Calculated properties

| crystal | space group | functional | temperature coefficient of resistivity at room temperature [% per K] | volume resistivity at 77 K [μΩ·cm] | ρ_wire (8 nm, 300 K, best of three axes) [μΩ·cm] | current-weighted MFP at room temperature [nm] | Drude lifetime τ_D at room temperature [fs] | Wiedemann–Franz electronic thermal conductivity at room temperature [W/m-K] |
|---|---|---|---|---|---|---|---|---|
| TbPdTl | P-62m | r²SCAN | 0.34 | 12 | 35 | 4.7 | 7.2 | 14 |
| Sc2VCo3 | #166 | r²SCAN | 0.39 | 1.8 | 25 | 6.3 | 15 | 42 |
| PdTe2 | P-3m1 | PBEsol + spin-orbit coupling | 0.35 | 4.2 | 37 | 7.4 | 8.2 | 35 |
| Ti3CSe | #63 | r²SCAN | 0.41 | 6.3 | 70 | 4.5 | 13 | 12 |
| hexagonal pentamolybdenum trisilicide | - | r²SCAN | 0.38 | 9.8 | 57 | 2.0 | 6.2 | 10 |
| Pd4Se | #114 | r²SCAN | 0.35 | 10 | 70 | 4.7 | 13 | 14 |
| Ca2Pt3CuSi4 | #115 | r²SCAN | 0.36 | 5.1 | 32 | 5.3 | 7.2 | 26 |
| Ti7SiN8 | #225 | r²SCAN | 0.42 | 3.0 | 41 | 2.6 | 4.9 | 21 |
| LaPdSb2 | P4/nmm | PBEsol + spin-orbit coupling | 0.34 | 24 | 100 | 2.4 | 3.7 | 6.9 |
| Ba2Ga7Sn | #115 | PBEsol + spin-orbit coupling | 0.35 | 3.8 | 30 | 9.7 | 9.9 | 38 |
| Sr2Rh5B4 | #69 | r²SCAN | 0.42 | 4.8 | 61 | 6.4 | 9.8 | 16 |
| YCu8In3 | #160 | r²SCAN | 0.35 | 2.8 | 31 | 18 | 24 | 49 |
| ZrCu4Zn | #216 | r²SCAN | 0.36 | 7.5 | 98 | 13 | 36 | 16 |
| SrRh2As2 | I4/mmm | r²SCAN | 0.35 | 10 | 64 | 3.2 | 5.6 | 14 |
| CuS2 | Pnnm | r²SCAN | 0.37 | 3.2 | 27 | 6.1 | 9.3 | 34 |
| ZrNiBC | #129 | r²SCAN | 0.45 | 2.2 | 29 | 4.4 | 8.1 | 27 |
| Sr2CuO4 | #139 | r²SCAN | 0.49 | 1.1 | 25 | 8.4 | 13 | 23 |
| NiAs-type scandium monotelluride | - | PBEsol + spin-orbit coupling | 0.36 | 8.0 | 47 | 4.1 | 10 | 16 |
| SmZn5 | #191 | r²SCAN | 0.35 | 4.5 | 26 | 7.5 | 9.2 | 32 |
| ScPdZn | Cmcm | r²SCAN | 0.36 | 2.9 | 23 | 8.0 | 12 | 42 |